DFT results

[r2SCAN+SOC] ClHLu (R-3m), hole carriers (remark: The undoped crystal's own electrons and holes change the coefficient by 10 μV/K or more up to 10²⁰ per cm³ at 300 K, up to 10²⁰ at 600 K and up to 10²⁰ at 900 K, and the second set's often at heavier doping and lower temperature too. Those values, of which some even have their sign reversed, hang on the overlap, and on giving electrons and holes the same relaxation time. r2SCAN can close a real gap. HSE06 gives these bands no gap): Seebeck coefficient at 600 K and a carrier concentration of 1e+18 cm⁻³ = -32 μV K⁻¹, Seebeck coefficient at 600 K and a carrier concentration of 1e+19 cm⁻³ = -32 μV K⁻¹, Seebeck coefficient at 600 K and a carrier concentration of 1e+20 cm⁻³ = -30 μV K⁻¹, Seebeck coefficient at 600 K and a carrier concentration of 1e+21 cm⁻³ = 12 μV K⁻¹
[r2SCAN+U] Ni3O5Ti (P21/c): formation enthalpy = -1.90 eV atom⁻¹
[r²SCAN] LiScPb2O6 (R3), -0.8% uniaxial strain along [11-20]: volume per atom = 12.5 Å³ per atom
[HISS] CuS2Y (Pnma): computed band gap = 2.29 eV
[HSE] Sm(NH2SO3)3·H2O (P-1) (remark: 4f levels left out): computed monolayer energy gap = 6.91 eV
[r²SCAN] ordered NiSe0.5S0.5 (I-42d): net magnetization = 0.14 μB/atom
[r²SCAN] Mg8RuSn2 (Immm): average volume of magnesium atoms by Bader partitioning = 7.9 Å³, average volume of ruthenium atoms by Bader partitioning = 64.5 Å³, average volume of tin atoms by Bader partitioning = 53.1 Å³
[r²SCAN] TbRhIn (P-62m): electric field gradient V_zz at In = -2.36 ×10²¹ V/m², quadrupole asymmetry parameter for indium = 0.69, magnitude of C_Q(In) = 44.0 MHz, max. NQR freq. (In) = 7.04 MHz
[r²SCAN] Al3C3Mo4Sc2 (Cmcm): bulk resistivity times mean free path along the axis where the product is largest = 28.9 ×10⁻¹⁶ Ω m²
[r2SCAN+SOC] Fe2NbSc (Fm-3m): m_orb(Fe) for M ∥ c = 0.038 Bohr magnetons, Fe orbital moment for magnetization along the a axis = 0.037 Bohr magnetons
[r²SCAN] CoInSn (P4/nbm), 2/2 superlattice: volume per atom = 18.5 Å³ per atom
[GW (G0W0 from r2SCAN)] AgLaOS (P4/nmm): computed band gap = 2.47 eV
[HSE] beta-N4Si3, Mg_Si-H_i pair: metastable (-2/-1) double acceptor level above the valence band = 5.77 eV, metastable (-2/-1) double acceptor level below the conduction band = 0.01 eV, metastable (-3/-2) triple acceptor level above the valence band = 3.58 eV, metastable (-3/-2) triple acceptor level below the conduction band = 2.19 eV
[r²SCAN] AgAu2Ca (Pmmn): D(E_F) with spin-orbit interaction = 0.28 per eV per atom
[PET-OMat-S+D3(BJ) (machine-learned potential)] ordered Ga2.5Al0.5NP2 (P3m1): lowest optical phonon frequency at Γ (imaginary shown as negative) = 48.28 cm⁻¹
[r2SCAN+rVV10] Ga5Ru2Sr (Immm), applied [010]–[100] shear of +4.5%: computed band gap = 0.00 eV
[r²SCAN] BiLa3O6 (Ia-3): formation enthalpy = -3.06 eV atom⁻¹
[GGA-PBEsol] Fe4Mo (I4/m): second-order elastic constant C13 = 193.2 GPa, second-order elastic constant C33 = 309.6 GPa, second-order elastic constant C44 = 133.3 GPa, maximum local spin moment = 2.183 Bohr magnetons, Voigt-Reuss-Hill Poisson ratio ν_VRH = 0.315, polycrystalline longitudinal sound velocity = 6.343 km s⁻¹
[r²SCAN] ordered Ge0.5Si0.5O2 (P3121), calculated at 300 K: κ-weighted median phonon group velocity for transport along the most conductive direction = 2.7 km s⁻¹, median heat-carrier lifetime in the most thermally conductive direction = 13 ps
[r²SCAN] tetragonal InTe (I4/mcm), Sn substituting for In (4-fold site), 1 in 16: unit-cell parameter a = 8.549 Å, c = 7.261 Å, mean dopant-site bond length (CN = 4) = 2.952 Å, ΔV_atom/V_atom = -0.152 %
[G0W0 from r2SCAN] Li2Mo3S4 (P1), start: r²SCAN: smallest direct energy gap from single-shot GW with r²SCAN orbitals and eigenvalues = 2.13 eV, offset of the smallest direct gap above the band gap in G0W0 starting from r2SCAN = 0.10 eV
[r²SCAN] Nb2PTi (Cmcm): real part of the dielectric constant at a wavelength of 633 nm = 5.4, ε″(633 nm) = 25
[r²SCAN] As2Cs4GaK3 (C2/m), wavelength: 555, thickness: 200: lowest of the three principal plasma energies = 0.29 eV, ratio of the second-largest to the largest principal plasma energy = 0.99, photon-energy span of the optically clear window above the lowest-lying plasmon mode = 0.70 eV, reflectance R at λ = 555 nm = 8 %, plasmonic quality factor −ε_1/ε_2 at 555 nm = 0.00, lightness in CIE L*a*b* colour space = 34
[r²SCAN] N3Ta2V (Ima2): formation enthalpy = -1.26 eV atom⁻¹
[r2SCANh] Al8As8BGa7P8 (P1): net magnetization = 0.00 μB/atom
[r²SCAN] elpasolite Cs2NaScF6 (Fm-3m): bulk modulus divided by modulus of rigidity = 1.89, longitudinal sound velocity v_L = 4.02 km s⁻¹, shear sound velocity = 2.24 km s⁻¹, mean acoustic wave velocity = 2.49 km s⁻¹, T_Debye = 287 K, glass limit of κ_lat = 0.71 W/m·K
[r2SCAN+rVV10] CdNa2Te4U (P2/m): electron effective mass for density of states calculations = 6.8 m0, effective DOS N_c (T = 300 K) = 4.4e+20 per cm³, energy distance to the next-lowest conduction band with the same spin orientation = 0.09 eV, hole mass = 2.6 m0, m_dh* = 4.1 m0, valence-band effective DOS at 300 K = 2.1e+20 per cm³
[r2SCAN+U] CoO6Ta2 (P42/mnm), calculated at 300 K: lattice thermal conductivity along the a axis = 6.4 W/m·K, LTC along the b-axis = 6.4 W/m·K, c-axis phonon thermal conductivity k_ph = 5.8 W/m·K
[r2SCAN+SOC] Nb2PdS6 (C2/m) (remark: The undoped crystal's own electrons and holes change the coefficient by 10 μV/K or more up to 10²⁰ per cm³ at 300 K, up to 10²⁰ at 600 K and up to 10²¹ at 900 K, and the second set's often at heavier doping and lower temperature too. Those values, of which some even have their sign reversed, hang on the overlap, and on giving electrons and holes the same relaxation time. r2SCAN can close a real gap. HSE06 gives these bands a gap of 0.01 eV): undoped electrical conductivity over relaxation time along the best-conducting direction at 300 K = 140 ×10¹⁸ per Ω m s, undoped electrical conductivity over relaxation time along the best-conducting direction at 600 K = 140 ×10¹⁸ per Ω m s, undoped electrical conductivity over relaxation time along the best-conducting direction at 900 K = 140 ×10¹⁸ per Ω m s, second-highest principal conductivity over scattering time at 300 K without doping = 19 ×10¹⁸ per Ω m s, second-highest principal conductivity over scattering time at 600 K without doping = 19 ×10¹⁸ per Ω m s, second-highest principal conductivity over scattering time at 900 K without doping = 19 ×10¹⁸ per Ω m s
[r²SCAN] CdInPSe (R3m): powder SHG coefficient = 49.3 pm/V, maximum SHG coefficient d for parallel pump and harmonic polarizations = 72.1 pm/V, Miller coefficient = 0.134 pm/V
[LDA] ITeTl3 (C2/m): volume per atom = 35.0 Å³ per atom
[r2SCAN+U] CaO10V4 (Pmm2): modulus of rigidity = 35.8 GPa, Young's modulus (Y) = 89.8 GPa, Poisson's ratio σ = 0.26, volumetric mass density = 3.45 g cm⁻³, inverse volume compressibility = 41.9 GPa, elastic anisotropy (universal index) = 2.6